Calculated properties

| Crystal | Space group | Case | Theory | Remark | Result |
|---|---|---|---|---|---|
| La3Ir2Sn4 | C2/m | - | r2SCAN meta-GGA | - | absorption of a small sphere in water (400 to 700 nm) 15 μm²/μm³; absorption of a small sphere in water (700 to 1350 nm) 5.7 μm²/μm³ |
| AsS5F | P1 | - | r2SCAN+rVV10 | - | bulk over shear modulus 2.20; longitudinal sound speed 3.50 km/s; transverse sound speed 1.86 km/s; mean sound speed 2.08 km/s; Debye temperature 219 K; minimum lattice thermal conductivity 0.50 W/(m K) |
| TiSn15Te16 | Im-3m | (02-21) surface | r2SCAN+rVV10 | - | surface energy 0.35 J/m² |
| Sn5STe4 | Imm2 | +1.5% biaxial strain in the (100) plane | r2SCAN meta-GGA | - | calculated band gap 0.23 eV |
| anatase titania | - | Ni_i diffusion, 2+ charge state, unpaired electrons: 2 | RPA+ on r2SCAN's orbitals | this method missed its lab check | migration barrier (in all three dimensions) 0.66 eV |
| NiCuSn2 | P2_1/m | - | r2SCAN meta-GGA | - | states at Fermi level with spin-orbit coupling 0.35 per eV per atom |
| ScHfZnGa | P4mm | - | r2SCAN meta-GGA | - | field gradient Vzz (Ga) -3.12 ×10²¹ V/m²; field gradient's asymmetry (Ga) 0.00; quadrupole coupling size (Ga) 12.9 MHz; highest NQR line (Ga) 6.44 MHz |
| BaSrPCl | R3m | - | HSE06 hybrid DFT | - | volume 32.9 Å³ per atom |